Computed values

When Y in Ru is calculated with r²SCAN, the SFE slope dγ_SF/dc is -43.984 mJ/m² per at.%, the stacking-fault energy γ_SF of the unalloyed metal is 702.062 mJ/m² and the solute misfit volume is 9.905 Å³.
We ran r²SCAN+rVV10 on KAgBr4 [C2/c] and found that its Bader partial charge averaged over K sites is 0.87 e, its Bader partial charge averaged over Ag sites is 0.68 e and its Bader partial charge averaged over Br sites is -0.39 e.
When Ge1 Mg1 O6 Sc2 [R3, No. 146] (same cell size and shape as MgSc₂SnO₆) is calculated with r²SCAN+D3(BJ)-ATM, the orientationally averaged electronic relative permittivity ε_r,∞ is 4.031, the directionally averaged long-wavelength refractive index is 2.008 and the Δn (n_e − n_o) is -0.039.
When In12Ga2Sn5 [C2/m] is calculated with r²SCAN, the cell volume per atom is 26.8 Å^3/atom.
We ran r²SCAN+rVV10 on C₁₄H₁₄MnN₄O₄ [Iba2, No. 45] and found that its conduction-band effective mass is 5.50 m_0.
When P1 Sb1 Sn1 Sr2 [P2₁/m, No. 11] is calculated with HSE06 + SOC, the ratio of electrical conductivity to relaxation time at 600 K without doping is 0.0025 ×10¹⁸ per Ω m s and the ratio of electrical conductivity to relaxation time at 900 K without doping is 0.059 ×10¹⁸ per Ω m s.
When the neutral Se vacancy (V_Se) (next to 2 Mo and 1 W) in Mo3 S4 Se4 W1 [Pmm2, No. 25] (24-atom cell, μ_i = μ_i(pure element)) is calculated with r²SCAN+rVV10, the E_f is 3.18 eV.
When N2 Sr1 [I4/mmm, No. 139] is calculated with r²SCAN, the average linear CTE at 100 K is 9.8 ppm/K, the average linear CTE at 200 K is 16.0 ppm/K, the average linear CTE at room temperature is 17.9 ppm/K, the average linear CTE at 400 K is 18.6 ppm/K, the average linear CTE at 500 K is 19.0 ppm/K and the average linear CTE at 700 K is 19.2 ppm/K.
When Al1 Cr3 Ta2 [R3̄m, No. 166] is calculated with r²SCAN, the B_0 is 229 GPa.
When Br4 Cr1 Tl2 [I4/mmm, No. 139] is calculated with r²SCAN+U+rVV10, the electronic density of states N(E_F) with SO coupling is 0.11 per eV per atom.
We ran r²SCAN on Gd1 Hg5 [Cmmm, No. 65] and found that its magnetic moment is 0.00 μB/atom.
When N at the O position (N_O) in C₁₆H₁₂K₂O₆ [P2₁/c, No. 14] (Wyckoff position 4e at (0.42, 0.24, 0.42)) is calculated with r²SCAN+rVV10 with HSE06 band edges, the number of unpaired spins in charge state 0 is 1 and the number of unpaired spins in charge state -1 is 0.00.
When Au1 Cu8 Se6 [R3̄, No. 148] is calculated with r²SCAN, the plasma energy ħω_p is 2.37 eV, the square root of the mean-square Fermi velocity is 2.95 ×10⁵ m/s, the ρ·λ is 28.4 ×10⁻¹⁶ Ω m², the lowest free-carrier plasma energy is 1.56 eV, the Drude plasma energy (maximum over directions) is 2.68 eV and the ρ × λ (best axis) is 22.7 ×10⁻¹⁶ Ω m².
We ran r²SCAN on Cu1 Ge1 Nd3 S7 [P6₃, No. 173] and found that its centroid of the Nd-projected phonon DOS is 108 1/cm, its centroid of the Cu-projected phonon DOS is 141 1/cm, its centroid of the Ge-projected phonon DOS is 215 1/cm and its centroid of the S-projected phonon DOS is 246 1/cm.
We ran GGA-PBEsol on Ge2 S2 Te1 [Cc, No. 9] and found that its m_h* (harmonic average over directions) is 0.693 m_0, its VRH shear modulus G is 4.41 GPa, its Hill Young's modulus E_H is 11.16 GPa, its Poisson's ratio (Voigt–Reuss–Hill average) is 0.264, its polycrystalline longitudinal sound velocity is 2.017 km/s and its polycrystalline transverse sound velocity is 1.142 km/s.
When Ag3 Ba1 [R3̄m, No. 166] is calculated with r²SCAN, the single-crystal elastic constant C11 is 85.4 GPa, the single-crystal elastic constant C12 is 40.5 GPa, the single-crystal elastic constant C13 is 21.3 GPa, the single-crystal elastic constant C33 is 57.7 GPa, the single-crystal elastic constant C44 is 13.7 GPa and the single-crystal elastic constant C14 is 7.4 GPa.